formula & space group & case & method & remark & result \\
\hline
palladium bromide & C2/c & positive charge carriers (holes) & HSE06+SOC & - & maximum power factor divided by relaxation time at room temperature 5.5 ×10¹⁰ W/(m K² s); maximum power factor divided by relaxation time at 600 K 14 ×10¹⁰ W/(m K² s); maximum power factor divided by relaxation time at 900 K 22 ×10¹⁰ W/(m K² s) \\
LuAl26B54 & P6/mmm & - & r2SCAN & - & crystallographic density D_x 3.50 g/cm3; energy relative to competing phases 35 meV atom⁻¹; cohesive energy per atom 5.40 eV/atom; Fermi-level density of states 0.12 per eV per atom \\
AuPt₃Sc₂Si₄ & P4̄m2 & - & r2SCAN & - & scandium 3d density of states at the Fermi energy per eV per scandium atom 0.66; platinum 5d density of states at the Fermi energy per eV per platinum atom 0.19; gold 5d density of states at the Fermi energy per eV per gold atom 0.13; silicon 3p density of states at the Fermi energy per eV per silicon atom 0.25 \\
Sn₂PtPd₂ & Cmc2₁ & - & r2SCAN & - & (ρλ)_max (worst transport axis) 24.9 ×10⁻¹⁶ Ω m² \\
Ta5BN2 & R-3m & - & r2SCAN & - & ΔH_f -0.86 eV/atom \\
Cu₇Pd₅ & C2/m & - & r2SCAN & - & C_abs/V of a small sphere in water (400–700 nm) 20 μm²/μm³; C_abs/V of a small sphere in water (700–1350 nm) 4.5 μm²/μm³ \\
ScSe(100)/Li(100) stack & - & - & r2SCAN+rVV10 & - & ideal work of separation 0.73 J/m²; minimum atom–atom distance between film and substrate 2.38 Å; ΔΦ (ScSe relative to Li) -0.10 eV \\
defect chalcopyrite Al₂HgSe₄ & - & Se vacancy & DD-RSH-CAM & - & transition level (2+/0) above E_v 1.53 eV; transition level (2+/0) below E_c 1.37 eV; acceptor level (0/-) above E_v 2.50 eV; acceptor level (0/-) below E_c 0.40 eV \\
PbKCsCl₄ & I4mm & - & r2SCAN+rVV10 & - & hull distance 83 meV atom⁻¹; cohesive energy per atom 3.32 eV/atom; crystallographic density D_x 3.37 g/cm3; formation energy per atom including spin-orbit coupling -1.841 eV/atom \\
C₁₂H₂₀Cl₂ORuS & P1̄ & - & r2SCAN+rVV10 & - & minimum H–C interatomic distance 1.08 Å; first-neighbor distance r(C–C) 1.40 Å; minimum O–S interatomic distance 1.48 Å; minimum Ru–C interatomic distance 2.19 Å; minimum Ru–Cl interatomic distance 2.41 Å \\
a-SiO₂/largely crystalline HfO₂ with a dipole layer of mixed oxide, 50% Ge plus 50% La, dosed at 3.6×10¹⁴ cations cm⁻² & - & - & r2SCAN & a learned potential made the glass; this method failed its lab check & V_t shift -0.225 V; extra thickness 1.429 Å; per-cation energy referenced to the corresponding crystalline oxide -0.119 eV \\
CsCaH2F & P4/mmm & - & r2SCAN & - & electron DOS effective mass 0.47 m_0; conduction-band effective DOS at room temperature 8e+18 cm⁻³; energy distance from the lowest conduction band to the next 1.20 eV; effective mass of holes 0.94 m_0; hole density-of-states effective mass 1.7 m_0; effective density of states in the valence band at room temperature 5.4e+19 cm⁻³ \\
La2Pd2Ag3 & C2/m & - & r2SCAN & - & second-order elastic constant C46 5.2 GPa \\
NpCa₂SrN₄ & Imma & - & r2SCAN shifted to the HSE06 gap & - & calculated energy difference ΔE (absorption onset minus band gap) 0.47 eV; direct-transition absorption onset at α = 10 × 10⁴ cm⁻¹ 3.01 eV; α at 589 nm (direct transitions only) 0.00 per μm; maximum theoretical PV efficiency for a 0.5-micrometer-thick absorber (direct absorption only) 10.4 % \\
PbS(100) grown on K₂PtCl₆(100) & - & - & r2SCAN+rVV10 with HSE06 band edges & - & valence band step from K₂PtCl₆ to PbS 2.21 eV \\
Bi₂Mn₂Ca & P3̄m1 & - & HSE06 & - & calculated band gap 0.90 eV \\